Computed values

| compound | space group | theory | result |
|---|---|---|---|
| Mn$_{4}$Fe$_{3}$Al | R$\bar{3}$m | r2SCAN meta-GGA | rigidity modulus 43 GPa; Young's modulus 108 GPa |
| Tm2Te3 | Fddd | r2SCAN meta-GGA | rigidity modulus 25 GPa; Young's modulus 60 GPa |
| Ca$_{2}$RuCu$_{3}$Ga$_{4}$ | P$\bar{4}$m2 | r2SCAN meta-GGA | rigidity modulus 38.5 GPa; Young's modulus 101 GPa; ν 0.31; theoretical density 6.22 g cm⁻³; bulk modulus 88.5 GPa; elastic anisotropy index Aᵁ 0.52 |
| MgTiSb2O8 | Cmmm | r2SCAN meta-GGA | rigidity modulus 108 GPa; Young's modulus 274 GPa |
| C$_{4}$H$_{8}$Br$_{4}$STe | P$\bar{1}$ | r2SCAN+rVV10 | rigidity modulus 5.0 GPa; Young's modulus 13.1 GPa; ν 0.30; theoretical density 3.09 g cm⁻³; bulk modulus 10.9 GPa; elastic anisotropy index Aᵁ 1.4 |
| Ca$_{3}$YSe$_{4}$ | Cmmm | r2SCAN+rVV10 | rigidity modulus 41 GPa; Young's modulus 101 GPa |
| ScZrTiIn | P4/nmm | r2SCAN meta-GGA | rigidity modulus 42.3 GPa; Young's modulus 109 GPa; ν 0.28; theoretical density 5.84 g cm⁻³; bulk modulus 83.1 GPa; elastic anisotropy index Aᵁ 1.0 |
| SrNiSi | P2$_{1}$3 | r2SCAN meta-GGA | rigidity modulus 34.7 GPa; Young's modulus 90.3 GPa; ν 0.30; theoretical density 4.66 g cm⁻³; bulk modulus 75.4 GPa; elastic anisotropy index Aᵁ 0.14 |
| In$_{2}$TeSe$_{4}$ | I4/m | r2SCAN meta-GGA | rigidity modulus 15 GPa; Young's modulus 37 GPa |
| BiCuMo2O8 | P1 | r2SCAN meta-GGA | rigidity modulus 41.9 GPa; Young's modulus 108 GPa; ν 0.29; theoretical density 6.25 g cm⁻³; bulk modulus 75.7 GPa; elastic anisotropy index Aᵁ 1.6 |
| TlNbOBr$_{4}$ | C2 | r2SCAN+rVV10 | rigidity modulus 14 GPa; Young's modulus 35 GPa |
| Sc3Te2S2 | C2/m | r2SCAN meta-GGA | rigidity modulus 37.1 GPa; Young's modulus 92.3 GPa; ν 0.25; theoretical density 4.52 g cm⁻³; bulk modulus 60.2 GPa; elastic anisotropy index Aᵁ 0.66 |
| HfPdIn$_{2}$ | P4/mmm | r2SCAN meta-GGA | rigidity modulus 50.5 GPa; Young's modulus 133 GPa; ν 0.31; theoretical density 11 g cm⁻³; bulk modulus 119 GPa; elastic anisotropy index Aᵁ 0.95 |
| Nb$_{2}$Au$_{3}$ | I4/mmm | r2SCAN meta-GGA | rigidity modulus 57.1 GPa; Young's modulus 155 GPa; ν 0.36; theoretical density 14.8 g cm⁻³; bulk modulus 179 GPa; elastic anisotropy index Aᵁ 0.35 |
| CaSn$_{3}$ | Pm$\bar{3}$m | r2SCAN meta-GGA | rigidity modulus 26 GPa; Young's modulus 67 GPa |
| GdRhTe | F$\bar{4}$3m | r2SCAN meta-GGA | rigidity modulus 46 GPa; Young's modulus 120 GPa |
| PtSeO3 | P21/m | r2SCAN+rVV10 | rigidity modulus 18.1 GPa; Young's modulus 46.3 GPa; ν 0.28; theoretical density 7.35 g cm⁻³; bulk modulus 23.4 GPa; elastic anisotropy index Aᵁ 13 |
| MgMo2O4 | Fd-3m | r2SCAN+U | rigidity modulus 43 GPa; Young's modulus 118 GPa |
| ordered MnAs$_{0.25}$P$_{0.75}$ | Pmm2 | r2SCAN meta-GGA | rigidity modulus 54.0 GPa; Young's modulus 128 GPa; ν 0.19; theoretical density 5.36 g cm⁻³; bulk modulus 67.7 GPa |
| Co3Al2B2 | Cmmm | r2SCAN meta-GGA | rigidity modulus 124 GPa; Young's modulus 310 GPa |
| Zr$_{2}$Ir$_{3}$In$_{2}$ | R$\bar{3}$m | r2SCAN meta-GGA | rigidity modulus 55 GPa; Young's modulus 149 GPa |
| Sr$_{2}$Ni$_{4}$GeAs$_{3}$ | P$\bar{4}$m2 | r2SCAN meta-GGA | rigidity modulus 50.0 GPa; Young's modulus 128 GPa; ν 0.28; theoretical density 6.87 g cm⁻³; bulk modulus 99.0 GPa; elastic anisotropy index Aᵁ 0.23 |
| BaSi$_{7}$P$_{10}$ | P1 | r2SCAN meta-GGA | rigidity modulus 41.3 GPa; Young's modulus 101 GPa; ν 0.22; theoretical density 2.87 g cm⁻³; bulk modulus 59.0 GPa; elastic anisotropy index Aᵁ 0.72 |
| SrScPt$_{2}$Ga | I$\bar{4}$m2 | r2SCAN meta-GGA | rigidity modulus 28.6 GPa; Young's modulus 78.0 GPa; ν 0.37; theoretical density 9.26 g cm⁻³; bulk modulus 95.8 GPa; elastic anisotropy index Aᵁ 0.39 |